DFT (r2SCAN) predicts that SrZn3Al2 (space group Cmmm) has a net magnetic moment of 0.00 μB/formula unit.

BLYP gives RhPdAg4 (space group Pmmm) (remark: another spin order may be lower) a net magnetic moment of 0.52 μB/formula unit.

r2SCAN+U gives Co3Mg2O8 (space group P-1) a net magnetic moment of 0.00 μB/formula unit.

hybrid DFT (HSE06) predicts that C15 Co2Sc has a net magnetic moment of 1.96 μB/formula unit.

DFT (r2SCAN) predicts that HgMnS2 (space group P3m1) (remark: not the ground state) has a net magnetic moment of 5.0 μB/formula unit.

optB86b-vdW predicts that Hf2CN (space group R-3m) has a net magnetic moment of 0.00 μB/formula unit.

r2SCAN+rVV10 predicts that Ba3GeS5 (space group Pnma) has a net magnetic moment of 0.00 μB/formula unit.

DFT (r2SCAN) gives CuF6MgRh (space group P4_2nm) a net magnetic moment of 0.00 μB/formula unit.

DFT (r2SCAN) gives AgBa4Ga3 (space group Pmm2) a net magnetic moment of 0.58 μB/formula unit.

DFT (r2SCAN) gives CaFe4Ga2 (space group P42/mnm) a net magnetic moment of 10.11 μB/formula unit.

DFT (r2SCAN) gives Co4NiPt2Ru (space group R-3m) (remark: another spin order may be lower) a net magnetic moment of 11.54 μB/formula unit.

DFT (LDA) gives BeMn2Se2Te (space group P3m1) (remark: not the ground state) a net magnetic moment of 9.79 μB/formula unit.

DFT (r2SCAN) gives AsTeY2 (space group P6_3/mmc) a net magnetic moment of 0.00 μB/formula unit.

DFT (r2SCAN) gives O5Sc2Zr (space group Pnma) a net magnetic moment of 0.00 μB/formula unit.

DFT (r2SCAN) gives manganese(II) fluoride (space group Pbcn) a net magnetic moment of 0.00 μB/formula unit.

DFT (r2SCAN) predicts that BaLaO6V2 (space group P4/mmm) (remark: the magnetic order is undecided) has a net magnetic moment of 0.00 μB/formula unit.

DFT (r2SCAN) predicts that Fe2HfN2 (space group P-3m1) has a net magnetic moment of 0.00 μB/formula unit.

DFT (r2SCAN) gives CrPd2Pt8W (space group Fmmm) (remark: another spin order may be lower) a net magnetic moment of 2.25 μB/formula unit.

DFT (r2SCAN) gives titanium(III) oxide (space group Fddd) (remark: the magnetic order is undecided) a net magnetic moment of 0.67 μB/formula unit.

r2SCAN+SOC gives Fe3Ir (space group Pm-3n) (remark: another spin order may be lower) a net magnetic moment of 9.23 μB/formula unit.

DFT (r2SCAN) gives GaMnNb (space group I4mm) (remark: doubtful: it relaxed to a cell whose proportions differ from the given one's by over 8%; another spin order may be lower) a net magnetic moment of 1.50 μB/formula unit.

r2SCAN-L predicts that Ba5O14V5 (space group P-3m1) has a net magnetic moment of 7.00 μB/formula unit.

r2SCAN+rVV10 predicts that RuSi4P4 (space group P1) has a net magnetic moment of 0.00 μB/formula unit.

r2SCAN+rVV10 gives As2GdTeTh2 (space group P6_3/mmc) (remark: the magnetic order is undecided) a net magnetic moment of 0.00 μB/formula unit.

AM05 gives Au5Co (space group Cmmm) (remark: not the ground state; doubtful: it relaxed to a cell whose proportions differ from the given one's by over 8%) a net magnetic moment of 1.69 μB/formula unit.

DFT (r2SCAN) gives Am2AtO2 (space group C2/m) a net magnetic moment of 13.0 μB/formula unit.

r2SCAN+U gives MnOF (space group P-421m) a net magnetic moment of 4.00 μB/formula unit.

r2SCAN+U gives AgCuPd2F8 (space group C2/m) a net magnetic moment of 0.00 μB/formula unit.

DFT (r2SCAN) gives P2TiW (space group P-6m2) a net magnetic moment of 0.00 μB/formula unit.

DFT (r2SCAN) gives Au2Sc (space group I4/mmm) a net magnetic moment of 0.00 μB/formula unit.

r2SCAN+rVV10 gives zinc-blende GeSi (space group F-43m) a net magnetic moment of 0.00 μB/formula unit.

DFT (r2SCAN) gives LiBiO3 (space group R3c) a net magnetic moment of 0.00 μB/formula unit.